Simulation summary

crystal; space group; system; method; remark; result
GdY3Ni4; Pm; -; r²SCAN; -; "E_hull 3 meV atom⁻¹; atomisation energy per atom 4.73 eV/atom; density of states at the Fermi level 0.70 per eV per atom; bare Sommerfeld coefficient 13.12 mJ/(mol K²); theoretical density 6.79 g/cm³"
MnNi3Se2S2; Cmm2; -; PBEsol+DMFT; -; γ 9.928 mJ/(mol K²)
VCrC; P21212; -; r²SCAN; -; "E_hull 128 meV atom⁻¹; atomisation energy per atom 5.53 eV/atom; density of states at the Fermi level 0.59 per eV per atom; bare Sommerfeld coefficient 4.17 mJ/(mol K²); theoretical density 6.21 g/cm³"
Nb6Ni16Ge7; Fm-3m; -; r²SCAN; -; "E_hull 3 meV atom⁻¹; atomisation energy per atom 5.22 eV/atom; density of states at the Fermi level 0.64 per eV per atom; bare Sommerfeld coefficient 43.8 mJ/(mol K²); theoretical density 9.09 g/cm³"
AgZn2GaSe4; Pm; -; r²SCAN; -; "50 K vibrational entropy 53.6 J/(mol K); 100 K vibrational entropy 128.0 J/(mol K); 200 K vibrational entropy 240.8 J/(mol K); 298 K vibrational entropy 315.2 J/(mol K); 600 K vibrational entropy 450.4 J/(mol K); 1000 K vibrational entropy 552.0 J/(mol K)"
Ti6Ga2N; I4/mmm; -; PBEsol+DMFT; -; γ 38.025 mJ/(mol K²)
Mg2AuGe; P4/mmm; -; r²SCAN; -; "E_hull 118 meV atom⁻¹; atomisation energy per atom 3.00 eV/atom; density of states at the Fermi level 0.31 per eV per atom; bare Sommerfeld coefficient 2.88 mJ/(mol K²); theoretical density 7.23 g/cm³; ΔHf (incl. SOC) -0.324 eV/atom"
V4ZnC2Sb; P-6m2; -; PBEsol+DMFT; -; γ 25.136 mJ/(mol K²)
crystalline Pd5In3; -; -; r²SCAN; -; "excess volume relative to the pure elements -12.8 %; formation enthalpy -454.4 kJ/mol; reaction energy for formation from competing phases -10.4 kJ/mol; elastic modulus 100 GPa; bulk modulus B 143 GPa; modulus of rigidity 36 GPa"
Ca2Sn2Bi; P4/mbm; -; r2SCAN+rVV10; -; "E_hull 64 meV atom⁻¹; atomisation energy per atom 3.43 eV/atom; density of states at the Fermi level 0.23 per eV per atom; bare Sommerfeld coefficient 2.75 mJ/(mol K²); theoretical density 5.86 g/cm³; ΔHf (incl. SOC) -0.646 eV/atom"
Sc2NbGa3; Cmmm; -; r²SCAN; -; "E_hull 122 meV atom⁻¹; atomisation energy per atom 4.32 eV/atom; density of states at the Fermi level 0.57 per eV per atom; bare Sommerfeld coefficient 8.04 mJ/(mol K²); theoretical density 6.17 g/cm³"
MgAgGa; P-6m2; -; r²SCAN; -; "E_hull 18 meV atom⁻¹; atomisation energy per atom 2.61 eV/atom; density of states at the Fermi level 0.28 per eV per atom; bare Sommerfeld coefficient 1.95 mJ/(mol K²); theoretical density 6.20 g/cm³"
MgTi4(PO4)6; R-3; -; r²SCAN; -; "heat capacity Cv at 50 K 66 J/(mol K); heat capacity Cv at 100 K 203 J/(mol K); heat capacity Cv at 200 K 424 J/(mol K); heat capacity Cv at 298 K 556 J/(mol K); heat capacity Cv at 600 K 749 J/(mol K); heat capacity Cv at 1000 K 822 J/(mol K)"
AcNiGa3; I4mm; -; r2SCAN+DMFT at 600 K with a fixed double counting; -; "DMFT magnetic-ion character of the band-edge states (lesser of the two edge values, 0 if there is no gap or a broad band defines it) 0.00 %; electronic heat capacity coefficient by DMFT 5.55 mJ/(mol K²)"
V6FeGa; Pm-3; -; r²SCAN; -; "E_hull 20 meV atom⁻¹; atomisation energy per atom 4.60 eV/atom; density of states at the Fermi level 0.66 per eV per atom; bare Sommerfeld coefficient 12.40 mJ/(mol K²); theoretical density 6.90 g/cm³"
HfNiRh4Zn2; P4/mmm; -; r²SCAN; -; "E_hull 46 meV atom⁻¹; atomisation energy per atom 5.02 eV/atom; density of states at the Fermi level 0.18 per eV per atom; bare Sommerfeld coefficient 3.44 mJ/(mol K²); theoretical density 11.57 g/cm³; ΔHf (incl. SOC) -0.559 eV/atom"
Sr2SnO4; Pbam; -; r²SCAN; -; "50 K vibrational entropy 9.8 J/(mol K); 100 K vibrational entropy 39.9 J/(mol K); 200 K vibrational entropy 104.3 J/(mol K); 298 K vibrational entropy 157.5 J/(mol K); 600 K vibrational entropy 266.7 J/(mol K); 1000 K vibrational entropy 353.5 J/(mol K)"
La2Co3Ir3Rh4; Imm2; -; PBEsol+DMFT; -; γ 100.87 mJ/(mol K²)
CsGdSiS4; P212121; -; r2SCAN+rVV10; -; "heat capacity Cv at 50 K 52.5 J/(mol K); heat capacity Cv at 100 K 96.6 J/(mol K); heat capacity Cv at 200 K 137.9 J/(mol K); heat capacity Cv at 298 K 154.7 J/(mol K); heat capacity Cv at 600 K 168.7 J/(mol K); heat capacity Cv at 1000 K 172.2 J/(mol K)"
Ti3GaC2 MAX phase; -; -; r²SCAN; -; "E_hull 0.0 meV atom⁻¹; atomisation energy per atom 6.28 eV/atom; density of states at the Fermi level 0.28 per eV per atom; bare Sommerfeld coefficient 3.96 mJ/(mol K²); theoretical density 5.26 g/cm³"
TiSb2; I4/mcm; -; PBEsol+DMFT at 600 K with a fixed double counting; -; "DMFT magnetic-ion character of the band-edge states (lesser of the two edge values, 0 if there is no gap or a broad band defines it) 0.00 %; electronic heat capacity coefficient by DMFT 1.92 mJ/(mol K²)"
amorphous Hf51La29Sc20 oxynitride with 50% N; -; -; r2SCAN+rVV10; a learned potential made the glass; "phonon contribution to the entropy at 300 K 2.68 k_B per atom; zero-point vibrational energy (ZPVE) 61.9 meV atom⁻¹"
Mg3Au4Ga; P4/mmm; -; r²SCAN; -; "E_hull 31 meV atom⁻¹; atomisation energy per atom 3.20 eV/atom; density of states at the Fermi level 0.25 per eV per atom; bare Sommerfeld coefficient 4.64 mJ/(mol K²); theoretical density 11.2 g/cm³; ΔHf (incl. SOC) -0.498 eV/atom"
Ti2IrSi2; P4/mbm; -; r²SCAN; -; "E_hull 0.0 meV atom⁻¹; atomisation energy per atom 6.13 eV/atom; density of states at the Fermi level 0.53 per eV per atom; bare Sommerfeld coefficient 6.30 mJ/(mol K²); theoretical density 7.84 g/cm³; ΔHf (incl. SOC) -0.957 eV/atom"
BaCoAuP(100) slab; P4/nmm; slab thickness = 7.6 Å; PBEsol+DMFT; -; γ 6.756 mJ/(mol K²)
Y8Fe; P-62m; -; PBEsol+DMFT; -; γ 49.788 mJ/(mol K²)
LaCu2Zn; P63/mmc; -; r²SCAN; -; "E_hull 17 meV atom⁻¹; atomisation energy per atom 3.53 eV/atom; density of states at the Fermi level 0.64 per eV per atom; bare Sommerfeld coefficient 6.08 mJ/(mol K²); theoretical density 7.14 g/cm³"
CrNi6Pt2; C2/m; -; r²SCAN; -; "E_hull 66 meV atom⁻¹; atomisation energy per atom 4.83 eV/atom; density of states at the Fermi level 0.94 per eV per atom; bare Sommerfeld coefficient 19.89 mJ/(mol K²); theoretical density 12.21 g/cm³; ΔHf (incl. SOC) -0.078 eV/atom"
Sc6As3TeSe2; C2/m; -; r²SCAN; -; "E_hull 30 meV atom⁻¹; atomisation energy per atom 5.01 eV/atom; density of states at the Fermi level 0.43 per eV per atom; bare Sommerfeld coefficient 12.2 mJ/(mol K²); theoretical density 5.06 g/cm³; ΔHf (incl. SOC) -1.662 eV/atom"
RbSmSe2; R-3m; -; r2SCAN+rVV10; -; "50 K vibrational entropy 26.4 J/(mol K); 100 K vibrational entropy 71.6 J/(mol K); 200 K vibrational entropy 132.8 J/(mol K); 298 K vibrational entropy 170.8 J/(mol K); 600 K vibrational entropy 239.6 J/(mol K); 1000 K vibrational entropy 290.4 J/(mol K)"
Sc3OsC3; Cmcm; -; r²SCAN; -; "E_hull 7 meV atom⁻¹; atomisation energy per atom 6.72 eV/atom; density of states at the Fermi level 0.53 per eV per atom; bare Sommerfeld coefficient 8.82 mJ/(mol K²); theoretical density 6.30 g/cm³; ΔHf (incl. SOC) -0.571 eV/atom"
Cu3MgV4O14; P1; -; r2SCAN+U, quasi-harmonic to first order, at constant pressure, with the electrons' part, if any; -; r2SCAN+U isobaric heat capacity at 300 K 403 J/(mol K)